DFT results

| formula | symmetry | case | theory | remark | result |
|---|---|---|---|---|---|
| Y₂MgVO₆ | P2₁/c | - | r²SCAN+U | - | conduction-band effective mass at 7° from the c axis 11 m_0; electron effective mass m* along a direction tilted 7° from the reciprocal axis a* 27 m_0 |
| Ta₀.₇₅Ti₂.₂₅Ge | I4̄ | random solid solution | r2SCAN meta-GGA | - | mixing enthalpy -16.3 meV/atom; mixing enthalpy interaction parameter -0.116 eV per shared site; spin magnetisation per atom 0.00 Bohr magnetons per atom; ρ 7.81 g/cc; deviation from Vegard's law, (V − V_Vegard)/V_Vegard -0.4 % |
| GaAlO₃ | R32 | V_O center, site 9e at 0.71 0 0.5 | r²SCAN with HSE06 band edges | - | (2+/0) defect level above the top of the valence band 3.10 eV; (2+/0) defect level below the bottom of the conduction band 2.93 eV |
| AlP0.375Sb0.625/In0.875Ga0.125P0.4375Sb0.5625 on GaSb(001) | - | - | HSE06+SOC | - | Ec(In₀.₈₇₅Ga₀.₁₂₅P₀.₄₃₇₅Sb₀.₅₆₂₅) - Ec(AlP₀.₃₇₅Sb₀.₆₂₅) -0.387 eV; Ev(AlP₀.₃₇₅Sb₀.₆₂₅) - Ev(In₀.₈₇₅Ga₀.₁₂₅P₀.₄₃₇₅Sb₀.₅₆₂₅) -0.295 eV; calculated bandgap of AlP₀.₃₇₅Sb₀.₆₂₅ 1.12 eV; calculated bandgap of In₀.₈₇₅Ga₀.₁₂₅P₀.₄₃₇₅Sb₀.₅₆₂₅ 0.439 eV |
| K3ScV2O8 | P-3m1 | - | r²SCAN shifted to the HSE06 gap | - | direct absorption edge (α = 1 μm⁻¹) 4.83 eV; calculated optical absorption onset relative to Eg 0.12 eV; direct absorption edge (α = 10 μm⁻¹) 5.18 eV; absorption coefficient at 589 nm from direct transitions 0.00 per μm; ideal PCE at 0.5 μm absorber thickness (direct transitions only) 0.0 % |
| zinc aluminate spinel | Fd3̄m | -2% biaxial strain in the (110) plane | HSE06 hybrid DFT | - | calculated minimum vertical band gap 6.056 eV |
| BaPd₂Au₃ | P6/mmm | (303̄1) face | r2SCAN meta-GGA | - | surface energy per unit area 1.04 J/m2 |
| In₇Te | Fm3̄m | - | r2SCAN meta-GGA | - | average QTAIM charge of In 0.11 e; average QTAIM charge of Te -0.75 e |
| LaMg₂Cu₉ | P6₃/mmc | - | r2SCAN meta-GGA | - | C11 164 GPa; C12 75.6 GPa; C13 74.8 GPa; C33 175 GPa; C44 42.6 GPa |
| TaCuGe₂ | P4/nmm | - | r2SCAN meta-GGA | - | interband contribution to ε2 at 3 eV 18; interband contribution to ε2 at 5 eV 15 |
| Sc2MnFe3 | P63/mmc | - | r2SCAN meta-GGA | - | density of states at the Fermi level 0.78 per eV per atom |
| C54 RuAl₂ | - | - | HSE06+SOC | - | Seebeck coefficient at zero doping and T = 300 K 718 μV K⁻¹; Seebeck coefficient at zero doping and T = 600 K 343 μV K⁻¹; Seebeck coefficient at zero doping and T = 900 K 217 μV K⁻¹ |
| Sc3VO6 | R-3 | - | r²SCAN+U, with HSE06's ε∞ | - | wavenumber of the highest vibrational mode at the Brillouin zone center with TO–LO splitting 757 1/cm; spectral width with ε′ < 0 between 770 and 1250 cm⁻¹ 0 1/cm |
| amorphous Zr-W (27 at.% W, balance Zr) | - | - | r2SCAN meta-GGA | a learned potential made the glass | mass density 9.071 g/cc; ⟨CN⟩ 12.493; average bond length d_avg 3.127 angstrom; formation energy per atom 0.203 eV per atom |
| chalcopyrite cadmium tin arsenide | I4̄2d | dilute-limit Si incorporation | r²SCAN+rVV10 | it replaces Sn; with a chemical potential of -0.33 eV for the replaced atom | E_sol relative to the pure solute element -0.22 eV |
| CuAg₁₄Ge | Amm2 | - | r2SCAN meta-GGA | - | average QTAIM charge of Cu 0.12 e; average QTAIM charge of Ag -0.01 e; average QTAIM charge of Ge -0.01 e |
| EuBi2O4Br | P4/mmm | at 300 K | r2SCAN meta-GGA | - | 50% thermal conductivity accumulation frequency at 100 nm grain size 71 1/cm; 90% thermal conductivity accumulation frequency at 100 nm grain size 317 1/cm |
| BaY₅Zn₆ | Cmmm | - | r2SCAN meta-GGA | - | average QTAIM charge of Ba 0.96 e; average QTAIM charge of Y 1.47 e; average QTAIM charge of Zn -1.39 e |
| TiAu2 | I4/mmm | - | r2SCAN meta-GGA | - | E_f -0.48 eV per atom |
| Zn₂InSn₂ | P4/mbm | - | r2SCAN meta-GGA | - | N(EF) with SOC 0.36 per eV per atom |
| W₄Ru₅Al | P4/mmm | - | PET-OMat-S (machine-learned potential) | - | G_VRH 110.2 GPa; Young's modulus (Voigt–Reuss–Hill average) 291.3 GPa; second-order elastic constant C11 436.1 GPa; second-order elastic constant C12 140.1 GPa; second-order elastic constant C13 238.7 GPa; second-order elastic constant C33 349.2 GPa |
| Na₅Cm₄Si₄O₁₆F | I4̄ | - | r2SCAN meta-GGA | - | largest local spin moment inside an integration sphere 6.41 Bohr magnetons; mean spin splitting ⟨ΔEs⟩ of the filled bands (topmost 1 eV) 0.008 eV; average spin splitting within 1 eV above the conduction band minimum 0.005 eV; ΔE (lowest non-altermagnetic order minus lowest altermagnetic order) -0.1 meV per magnetic atom |
| ZnMn₃Te₄ | R3m | - | r2SCAN meta-GGA | not the ground state | lowest q = 0 optical phonon frequency ν_opt (minus sign if imaginary) 27.49 1/cm |
| ordered SrMg₀.₅Zn₀.₅Ag | Ibam | - | r2SCAN meta-GGA | - | optical absorption per unit volume of a small spherical particle in water between 400 and 700 nm 31 μm²/μm³; optical absorption per unit volume of a small spherical particle in water between 700 and 1350 nm 4.3 μm²/μm³ |